First-principles data

Within DFT-PBEsol, a (0 1 0)-oriented monoclinic ZnAl3 surface (space group C2/m) (film 8.4 angstroms in thickness) is found to have a surface energy of 1.06 J/m². Within DFT-r2SCAN, a (0 1 0)-oriented orthorhombic Ag2AsS3 surface (space group Imm2) (film 11.4 angstroms in thickness) is found to have a surface energy of 0.24 J/m². Within DFT-r2SCAN, a (1 0 2)-oriented tetragonal TaW7 surface (space group P4/mmm) is found to have a surface energy of 3.72 J/m². The (001) surface of Ti2NiAs (space group P21/m) (13.1 Å film) was studied in DFT (LDA) (remark: doubtful: it includes the strain energy of another functional's geometry), where its surface energy equals 2.03 J/m². Within r²SCAN+rVV10, the (010) surface of ZrSnF6 (space group P2/c) (ending in Sn over 2 F) is found to have a surface energy of 0.23 J/m². Within DFT-r2SCAN, a (10-10)-oriented trigonal Pd2In3 surface (space group P-3m1) is found to have a surface energy of 1.03 J/m². The (0 1 3) surface plane of cyclododecasulfur (S) was studied in r²SCAN+rVV10, where its surface energy equals 0.15 J/m². a (1 1 1)-oriented tetragonal CdCl2 surface (space group I-42d) was studied in r²SCAN+rVV10, where its surface energy equals 0.29 J/m². Within DFT-r2SCAN, the (001) surface of LuMnSi (space group Pnma) is found to have a surface energy of 1.77 J/m². a (0 0 1)-oriented orthorhombic NbRu6Al5 surface (space group Immm) (film 19.1 angstroms in thickness) was studied in r²SCAN+SOC (remark: doubtful: it includes the strain energy of another functional's geometry), where its surface energy equals 2.43 J/m². Within r²SCAN+rVV10, the (010) surface of Cu(OH)F (space group P21/c) (ending in OH over CuF) is found to have a surface energy of 0.89 J/m². Within DFT-r2SCAN, a (0 0 1)-oriented tetragonal Hf2Hg surface (space group I4/mmm) is found to have a surface energy of 1.52 J/m². Within DFT-r2SCAN, the (40-3) surface of Ga2AlO4 (space group C2/m) is found to have a surface energy of 1.18 J/m². The (111) surface of NaY3Fe4Sn12 (space group Pm-3n) was studied in DFT-r2SCAN, where its surface energy equals 0.78 J/m². a (2 1 5)-oriented tetragonal Y4ZrRh5 surface (space group P4/mmm) was studied in DFT-r2SCAN, where its surface energy equals 1.49 J/m². a (1 0 0)-oriented cubic Nb6OsPt surface (space group Pm-3) was studied in DFT-r2SCAN, where its surface energy equals 2.71 J/m². The (010) surface of HgCdTe2 (space group Pna21) was studied in r²SCAN+rVV10, where its surface energy equals 0.27 J/m². a (2 1 1)-oriented cubic Ni4CuGa3 surface (space group Im-3m) (without spin polarization) was studied in DFT-r2SCAN, where its surface energy equals 1.67 J/m². Within DFT-r2SCAN, the (101) surface of LaNiRhSbP (space group P4/nmm) (ending in La over NiP) is found to have a surface energy of 1.17 J/m². a (1 1 0)-oriented orthorhombic K2LiGaAs2 surface (space group Cmce) (film 14.4 angstroms in thickness) was studied in DFT-PBEsol, where its surface energy equals 0.46 J/m². Within DFT-r2SCAN, a (2 0 1)-oriented monoclinic La2C2Se surface (space group C2/c) is found to have a surface energy of 0.80 J/m². a (01-11)-oriented trigonal ordered HgSe0.75S0.25 surface (space group P3221) was studied in r²SCAN+rVV10, where its surface energy equals 0.38 J/m². a (1 0 0)-oriented cubic HgCdIn4Se8 surface (space group F-43m) was studied in DFT-r2SCAN (remark: may be polar), where its surface energy equals 0.42 J/m². Within MACE-MPA-0 (machine-learned potential), a (1 1 0)-oriented monoclinic Ti4CN3 surface (space group P2/c) (film 7.6 angstroms in thickness) is found to have a surface energy of 2.35 J/m².